Computed values

compound & symmetry & case & method & result \\
\hline
Lu2CaO4 & P4122 & - & hybrid DFT (HSE06) & theoretical smallest direct gap 5.56 eV \\
InSc2YN & P4/mmm & -0.75% axial strain in the [110] direction & PET-OMAD-S (machine-learned potential) & min. optical phonon freq. at Γ (imag. as negative) 112.6 cm^-1 \\
(01-12)-oriented AlLiK2H6 surface & R-3m & outermost layer K, subsurface H, from the bulk band edges & DFT (r2SCAN) & surface IP 3.52 eV \\
Pt3Rh2Ni4 & C2/m & - & r2SCAN + spin-orbit coupling & total spin magnetisation (μ₀M_spin) 0.65 T \\
In0.1875Al0.125Ga0.6875Sb/Al0.9375Ga0.0625Sb on InAs0.5Sb0.5(001) & - & - & HSE06 + spin-orbit coupling & band offset CBM(Al0.9375Ga0.0625Sb) − CBM(In0.1875Al0.125Ga0.6875Sb) 0.521 eV; band offset VBM(In0.1875Al0.125Ga0.6875Sb) − VBM(Al0.9375Ga0.0625Sb) 0.365 eV; theoretical band gap Eg of In0.1875Al0.125Ga0.6875Sb 0.325 eV; theoretical band gap Eg of Al0.9375Ga0.0625Sb 1.211 eV \\
MoAg2O5 & C2/c & - & DFT (r2SCAN) & CBM effective mass 5.30 m_0 \\
(0001)-oriented 6H-perovskite Ru2CaBa3O9 surface & - & outermost layer half a plane of Ca, subsurface 3 O, from the bulk band edges & DFT (r2SCAN) & surface IP 3.09 eV \\
Au2ZnSn2 & P21/m & - & DFT (r2SCAN) & per-atom electron population of the occupied Sn(5p) states 2.7; normalized first moment of the occupied Sn 5p projected density of states about EF -3.49 eV \\
TiAg2Te3 & P21/m & - & r2SCAN+rVV10 & per-atom electron population of the occupied Te(5p) states 4.5; DOS-weighted average of E − E_VBM over occupied Te 5p states -2.86 eV \\
Al4IrRh2La & R-3m & - & DFT (r2SCAN) & absorptive part of the interband relative permittivity at 0.5 eV 42; absorptive part of the interband relative permittivity at 0.75 eV 30; absorptive part of the interband relative permittivity at 1 eV 35; absorptive part of the interband relative permittivity at 1.25 eV 23; absorptive part of the interband relative permittivity at 1.5 eV 15; absorptive part of the interband relative permittivity at 2 eV 12 \\
Zn5VTi6 & Cmmm & - & DFT (r2SCAN) & total magnetic moment per atom 0.00 μB per atom \\
Sr2PdF6 & Cmce & - & DFT (r2SCAN) & Sr rms displacement from equilibrium along a, ⟨u_a²⟩^(1/2), at 298 K 0.091 angstrom; r.m.s. amplitude of vibration of strontium parallel to the b axis at 298 K 0.087 angstrom; rms displacement of Sr along c at 298 K 0.087 angstrom; Pd rms displacement from equilibrium along a, ⟨u_a²⟩^(1/2), at 298 K 0.077 angstrom; r.m.s. amplitude of vibration of palladium parallel to the b axis at 298 K 0.091 angstrom; rms displacement of Pd along c at 298 K 0.091 angstrom \\